DFT results

compound	symmetry	method	result
ZrTiVMn<sub>3</sub>	P6<sub>3</sub>mc	LDA	unit cell volume (Z = 2) 157.6 Å³; volume per atom 13.13 Å³
TiAs (titanium arsenide)	Fm-3m	PBE	unit cell volume (Z = 4) 139.7 Å³
BaScSiO<sub>4</sub>F	C2/c	r2SCAN	unit-cell volume 451.5 Å³; number of formula units Z 4
UCo<sub>2</sub>P<sub>2</sub>	P4/nmm	r2SCAN	volume of the unit cell (10 atoms) 139.2 Å³; volume per atom 13.92 Å³
Rh2InGe3	Fmm2	PBE	volume of the unit cell (24 atoms) 411.8 Å³
Ti<sub>3</sub>S	Cmcm	HSE06	unit cell volume 236.7 Å³; number of atoms in the cell 16; volume per atom 14.79 Å³
Mg3As2	C2/m	PBEsol	unit cell volume (10 atoms) 210.2 Å³
Nb<sub>2</sub>ZnGa<sub>5</sub>	Cmmm	HISS+SOC	volume of the conventional unit cell (Z = 2) 246.8 Å³; volume per atom 15.43 Å³
AgCoP	P4/nmm	PBEsol	volume of the unit cell 80.73 Å³; number of atoms in the cell 6
Y2Ir6B	Fm-3m	SevenNet-l3i5 (machine-learned potential)	cell volume V 567.0 Å³; number of formula units Z 4; volume per atom 15.75 Å³
NbMnB<sub>4</sub>	Pmmm	PBE	conventional cell volume (Z = 1) 51.56 Å³
Mn2Ni3	R-3m	PET-OMat-S (machine-learned potential)	volume of the unit cell (hexagonal axes, Z = 3) 161.2 Å³; volume per atom 10.75 Å³
K2AgSbCl6	Fm-3m	r2SCAN	cell volume V 1187 Å³; number of formula units Z 4
Hf2GaB	R3m	HSE06	unit-cell volume (hexagonal axes, 12 atoms) 212.7 Å³
SrLa<sub>2</sub>Se<sub>3</sub>	Immm	r2SCAN+rVV10	volume of the unit cell 343.7 Å³; number of atoms in the cell 12
KMgP	P4/nmm	PBEsol	unit-cell volume (6 atoms) 146.7 Å³; volume per atom 24.44 Å³